{"compound": "gold vanadium fluoride AuVF6", "space_group": "R-3", "method": "GW (G₀W₀@PBEsol)", "theoretical smallest direct gap [eV]": 2.578}
{"compound": "intermetallic SrCa2Au3", "space_group": "P4/mmm", "system": "(101) surface, 10.3 Å thick layer", "method": "rev-vdW-DF2", "density of states within about 0.2 eV of the Fermi level [states/eV per atom]": 0.656}
{"compound": "L12 CrPd3", "space_group": "Pm-3m", "method": "DFT-r2SCAN", "states at the Fermi level [per eV per atom]": 1.35}
{"compound": "Hg2CdTe2S", "space_group": "Cmc21", "system": "temperature: 300 K", "method": "r²SCAN+rVV10", "lattice thermal conductivity within one 100 nm grain (a) [W/(m K)]": 0.32, "lattice thermal conductivity within one 100 nm grain (b) [W/(m K)]": 0.34, "lattice thermal conductivity within one 100 nm grain (c) [W/(m K)]": 0.42}
{"compound": "cadmium zinc oxide Cd3ZnO4", "space_group": "P-43m", "system": "biaxial ε∥ = +1%, (110) plane", "method": "DFT-PBEsol", "energy relative to the unstrained cell [meV/atom]": 1.174, "mean in-plane stress, positive in tension [GPa]": 1.294}
{"compound": "aluminum hydride AlH3", "space_group": "R-3c", "method": "DFT-r2SCAN", "mean Bader charge (Al) [e]": 2.38, "mean Bader charge (H) [e]": -0.79}
{"compound": "gallium aluminum nitride GaAl3N4", "space_group": "Pm", "system": "inner-shell 1s electrons of N atoms", "method": "DFT-HSE06", "binding energy from the valence band top [eV]": 393.98}
{"compound": "W2Si3O12", "space_group": "C2/c", "method": "an optimally tuned hybrid with spin-orbit coupling", "theoretical band gap [eV]": 5.8}
{"compound": "HfSb2", "space_group": "Pnnm", "method": "DFT-r2SCAN", "density [g/cm³]": 9.61, "energy above competing phases [meV/atom]": -5, "cohesive energy [eV/atom]": 4.29, "states at Fermi level [per eV per atom]": 0.16}
{"compound": "lead zirconium titanium oxide Pb4Zr3TiO12", "space_group": "P1", "method": "DFT-r2SCAN", "net moment [μB per atom]": 0.0}
{"compound": "CdZnSi2P4", "space_group": "I-4", "system": "mobile electrons", "method": "HSE06 + spin-orbit coupling", "Seebeck coefficient at 600 K (doping 1e+18 per cm³) [μV/K]": -548, "Seebeck coefficient at 600 K (doping 1e+19 per cm³) [μV/K]": -354, "Seebeck coefficient at 600 K (doping 1e+20 per cm³) [μV/K]": -190, "Seebeck coefficient at 600 K (doping 1e+21 per cm³) [μV/K]": -70}
{"compound": "YGaS3", "space_group": "Ama2", "system": "interstitial Ga, in the growth that favours it most", "method": "r²SCAN+rVV10 with HSE06 band edges", "remark": "further charges may be stable", "formation energy with Fermi level in mid gap [eV]": 0.50}
{"compound": "scandium gallium oxide ScGaO3", "space_group": "C2/m", "method": "DFT-PBEsol", "remark": "doubtful", "hole mass (harmonic mean over directions) [m_e]": 2.864}
{"compound": "BaPtGaSn2", "space_group": "I4mm", "method": "DFT-r2SCAN", "remark": "metallic, and in good metals electrons carry most of the heat", "electronic thermal conductivity by Wiedemann Franz at 300 K [W/(m K)]": 28, "bulk over shear modulus": 1.95, "longitudinal sound speed [km/s]": 3.68, "transverse sound speed [km/s]": 2.03, "mean sound speed [km/s]": 2.26, "Debye temperature [K]": 230, "minimum lattice thermal conductivity [W/(m K)]": 0.50}
{"compound": "RaYbCuS3", "space_group": "Cmcm", "method": "DFT-r2SCAN", "volume [Å³ per atom]": 24}
{"compound": "lanthanum rhodium phosphide La2Rh5P2", "space_group": "P4/mmm", "method": "DFT-r2SCAN", "colour CIELAB (L*)": 78, "colour CIELAB (a*)": -1, "colour CIELAB (b*)": 5, "colour CIELAB (C*)": 5}